Simulation summary

crystal & space group & method & result \\
\hline
SrHfSb$_2$ & R$\bar{3}$m & r²SCAN+rVV10 & ω$_p$ 2.32 eV; rms electron group velocity at E$_F$ 5.97 ×10⁵ m/s; product of electrical resistivity ρ and carrier mean free path λ 56.2 ×10⁻¹⁶ Ω m²; lowest plasma frequency ω$_p$ 1.92 eV; ω$_p$,max 2.50 eV; ρ$_{0λ}$ along the best axis 49.3 ×10⁻¹⁶ Ω m² \\
NbPt$_8$Al$_2$ & C2/m & DFT-r2SCAN & mean net atomic charge of Nb from Bader analysis 1.73 e; mean net atomic charge of Pt from Bader analysis -0.77 e; mean net atomic charge of Al from Bader analysis 2.21 e \\